Computed values

[DFT-r2SCAN] HfPt2 (space group Cmcm): convex hull distance ΔE_hull = 62 meV atom⁻¹, E_coh per atom = 7.02 eV per atom, N(E_F) = 0.56 per eV per atom, band-structure Sommerfeld coefficient γ_band = 3.96 mJ/(mol K²), mass per unit volume = 18.32 g/cm^3, spin-orbit-corrected formation energy per atom = -1.090 eV per atom
[DFT-r2SCAN] Ca2NiPd4As3 (space group P-4m2): convex hull distance ΔE_hull = 107 meV atom⁻¹, E_coh per atom = 4.06 eV per atom, N(E_F) = 0.58 per eV per atom, band-structure Sommerfeld coefficient γ_band = 13.7 mJ/(mol K²), mass per unit volume = 7.14 g/cm^3
[PBEsol+DMFT] Ru3RhPt2 (space group P3m1), (11-20) surface plane, film 4.1 angstroms in thickness: γ = 32.268 mJ/(mol K²)
[DFT-r2SCAN] Cr4AlB6 MAB phase: heat capacity at 50 K and constant volume = 6 J/(mol K), heat capacity at 100 K and constant volume = 44 J/(mol K), heat capacity at 200 K and constant volume = 124 J/(mol K), heat capacity at 298 K and constant volume = 177 J/(mol K), heat capacity at 600 K and constant volume = 241 J/(mol K), heat capacity at 1000 K and constant volume = 261 J/(mol K)